{"compound": "Ti4GaC2S", "space_group": "P-6m2", "method": "SG4", "unit cell volume [Å³]": 101.8, "number of atoms in the cell": 8}
{"compound": "Sr2YTaO6", "space_group": "Fm-3m", "method": "r2SCANh", "unit cell volume (Z = 4) [Å³]": 577.6}
{"compound": "La2Pd6P", "space_group": "R-3m", "method": "DFT-r2SCAN", "unit cell volume (hexagonal axes) [Å³]": 500.8, "number of formula units Z": 3}
{"compound": "ZrNF", "space_group": "P2_1/c", "method": "DFT-r2SCAN", "unit cell volume [Å³]": 152.0, "number of atoms in the cell": 12, "volume per atom [Å³]": 12.67}
{"compound": "Ga5P2As2Sb", "space_group": "Imm2", "method": "DFT-PBEsol", "unit cell volume [Å³]": 453.4, "number of formula units Z": 2, "volume per atom [Å³]": 22.67}
{"compound": "BaAs2", "space_group": "P2_1/c", "method": "r2SCAN+rVV10", "unit cell volume (18 atoms) [Å³]": 537.5}
{"compound": "Sc3Rh4Cd", "space_group": "R-3m", "method": "DFT-r2SCAN", "unit cell volume (hexagonal axes, 24 atoms) [Å³]": 392.4, "volume per atom [Å³]": 16.35}
{"compound": "YGa2AlN4", "space_group": "P-42m", "method": "DFT-PBEsol", "unit cell volume [Å³]": 100.9, "number of formula units Z": 1, "volume per atom [Å³]": 12.61}
{"compound": "SrHfS3", "space_group": "Pmc2_1", "method": "DFT-r2SCAN", "unit cell volume (10 atoms) [Å³]": 235.7}
{"compound": "In2B2AsSb3", "space_group": "P-4m2", "method": "PET-OMAD-S (machine-learned potential)", "unit cell volume [Å³]": 191.0, "number of formula units Z": 1, "volume per atom [Å³]": 23.88}
{"compound": "ZrTaSeTe3", "space_group": "P3m1", "method": "DFT (LDA)", "unit cell volume (Z = 1) [Å³]": 151.3}
{"compound": "Ni7Ga2O10", "space_group": "P-1", "method": "r2SCAN+U", "unit cell volume [Å³]": 181.1, "number of formula units Z": 1}
{"compound": "BeO", "space_group": "P42/mnm", "method": "DFT-PBEsol", "unit cell volume [Å³]": 57.27, "number of formula units Z": 4}
{"compound": "SnAt2", "space_group": "C2/m", "method": "rVV10", "unit cell volume (12 atoms) [Å³]": 526.2}
{"compound": "Li2AuAs", "space_group": "Fm-3m", "method": "r2SCAN+D3(BJ)", "unit cell volume [Å³]": 233.6, "number of formula units Z": 4}
{"compound": "face-centered cubic La", "method": "PET-OMAD-S (machine-learned potential)", "unit cell volume [Å³]": 135.0, "number of atoms in the cell": 4, "volume per atom [Å³]": 33.76}